Formula	Symmetry	Case	Functional	Remark	Result
Hf1 Mo3 Nb1	R3m, No. 160	-	MACE-MPA-0 (machine-learned potential)	-	lowest q = 0 optical phonon frequency ν_opt (minus sign if imaginary) 152.7 cm^-1
iron diantimonide	I4/mcm, No. 140	-	PBEsol	-	lowest q = 0 optical phonon frequency ν_opt (minus sign if imaginary) 67.84 cm^-1
lead scandium niobate	P4/mmm, No. 123	-	HSE06	-	lowest q = 0 optical phonon frequency ν_opt (minus sign if imaginary) -229.8 cm^-1
beta1-Cu3Al	Fm-3m, No. 225	-	rev-vdW-DF2	-	lowest q = 0 optical phonon frequency ν_opt (minus sign if imaginary) 155.8 cm^-1
Cu2 Ta1	Immm, No. 71	-	PBEsol	-	lowest q = 0 optical phonon frequency ν_opt (minus sign if imaginary) 116.2 cm^-1
Pd1 Pt2 Sb2	R-3m, No. 166	+1% uniaxial strain along [1-100]	r2SCAN	-	lowest q = 0 optical phonon frequency ν_opt (minus sign if imaginary) 65.37 cm^-1
TaNi2In	Fm-3m	-	LDA	-	lowest q = 0 optical phonon frequency ν_opt (minus sign if imaginary) 143.5 cm^-1
SO2Cl2	Fdd2	at 4 GPa	vdW-DF-cx	-	lowest q = 0 optical phonon frequency ν_opt (minus sign if imaginary) -71.18 cm^-1
B2 O4 S1 Se1 Y2	Cm, No. 8	-	PBEsol	-	lowest q = 0 optical phonon frequency ν_opt (minus sign if imaginary) 72.56 cm^-1; orientationally averaged electronic relative permittivity ε_r,∞ 4.149; n_avg (long-wavelength limit, mean over directions) 2.037
H4 Na4 S3 Te1	Cm, No. 8	-	HSE06	doubtful: two programs disagree under PBEsol	lowest q = 0 optical phonon frequency ν_opt (minus sign if imaginary) -250.7 cm^-1
Be1 S5 Zn4	I-4m2, No. 119	+2.4% biaxial strain in the (001) plane, other dimensions held	PBEsol	-	lowest q = 0 optical phonon frequency ν_opt (minus sign if imaginary) 71.75 cm^-1; orientationally averaged electronic relative permittivity ε_r,∞ 5.946; n_avg (long-wavelength limit, mean over directions) 2.438; birefringence n_∥ − n_⊥ relative to the optic axis -0.008
Co1 Rh4	I4/m, No. 87	-	PBEsol	-	lowest q = 0 optical phonon frequency ν_opt (minus sign if imaginary) 167.2 cm^-1
B2 IrAl	-	+2.25% biaxial strain in the (110) plane	MACE-MPA-0 (machine-learned potential)	-	lowest q = 0 optical phonon frequency ν_opt (minus sign if imaginary) 202.2 cm^-1
Au1 Ca1 Sb1	P6_3mc, No. 186	-	PBEsol	-	lowest q = 0 optical phonon frequency ν_opt (minus sign if imaginary) 51.61 cm^-1
In4 P5 Y1	I-4m2, No. 119	-	r2SCAN	-	lowest q = 0 optical phonon frequency ν_opt (minus sign if imaginary) 37.46 cm^-1
Hf1 Li2 Na2 O4	C2/m, No. 12	-	r2SCAN	-	lowest q = 0 optical phonon frequency ν_opt (minus sign if imaginary) 139.8 cm^-1; orientationally averaged electronic relative permittivity ε_r,∞ 3.011; n_avg (long-wavelength limit, mean over directions) 1.735
nickel digermanide	Fm-3m, No. 225	-	PBEsol	-	lowest q = 0 optical phonon frequency ν_opt (minus sign if imaginary) 182.7 cm^-1; electron-phonon coupling constant λ 0.388; electronic mean free path at T = 300 K 9.530 nm
Ca2Ni3P4	P-4m2	-	PBEsol	-	lowest q = 0 optical phonon frequency ν_opt (minus sign if imaginary) 123.8 cm^-1; ρ_ph(300 K) in the ab plane 22.95 uOhm cm; ρ_ph(300 K) along c 23.99 uOhm cm; electron-phonon coupling constant λ 0.329; electronic mean free path at T = 300 K 6.878 nm
AgHg2InS4	I-42m	+3% uniaxial strain along [001], other dimensions held	PBEsol	-	lowest q = 0 optical phonon frequency ν_opt (minus sign if imaginary) 31.81 cm^-1
As3 Be4 Na1	P4/mmm, No. 123	-	PBEsol	-	lowest q = 0 optical phonon frequency ν_opt (minus sign if imaginary) 66.06 cm^-1
Al4 As3 In2 P3	P3m1, No. 156	+1% biaxial strain in the (0001) plane	PET-OMAD-S (machine-learned potential)	-	lowest q = 0 optical phonon frequency ν_opt (minus sign if imaginary) 33.71 cm^-1
Sr4Pt	P2/m	-	PET-OMat-S (machine-learned potential)	-	lowest q = 0 optical phonon frequency ν_opt (minus sign if imaginary) 39.91 cm^-1
F6 Rh1 Zn1	R-3, No. 148	-	r2SCAN	-	lowest q = 0 optical phonon frequency ν_opt (minus sign if imaginary) 137.0 cm^-1
Cd4 Hg1 S1 Se4	R3m, No. 160	-	HSE06	-	lowest q = 0 optical phonon frequency ν_opt (minus sign if imaginary) 22.25 cm^-1
B3 zinc oxide	-	-0.8% uniaxial strain along [110]	CHGNet 0.3.0 (machine-learned potential)	-	lowest q = 0 optical phonon frequency ν_opt (minus sign if imaginary) 331.1 cm^-1
Ag1 Ge1 P1	R3m, No. 160	-	SOGGA	-	lowest q = 0 optical phonon frequency ν_opt (minus sign if imaginary) 61.80 cm^-1
Ge1 Pt1 Rh1	F-43m, No. 216	-	PBEsol	-	lowest q = 0 optical phonon frequency ν_opt (minus sign if imaginary) 186.8 cm^-1
Ag1 Be1 Cu1 Ge1 Te4	I-4, No. 82	-	MACE-MPA-0 (machine-learned potential)	-	lowest q = 0 optical phonon frequency ν_opt (minus sign if imaginary) 47.25 cm^-1
Ag2 Cl6 Ra1	Immm, No. 71	-	PBEsol	-	lowest q = 0 optical phonon frequency ν_opt (minus sign if imaginary) 42.23 cm^-1
Al1 C1 Sc2 Sn1	P4/mmm, No. 123	-	PET-OMAD-S (machine-learned potential)	-	lowest q = 0 optical phonon frequency ν_opt (minus sign if imaginary) 117.0 cm^-1
Al3 Mn1	Pm-3m, No. 221	at 12 GPa	PBEsol	-	lowest q = 0 optical phonon frequency ν_opt (minus sign if imaginary) 245.1 cm^-1
Cd1 Sn1 Te4 Tl2	I-42m, No. 121	-	PBEsol	-	lowest q = 0 optical phonon frequency ν_opt (minus sign if imaginary) 12.99 cm^-1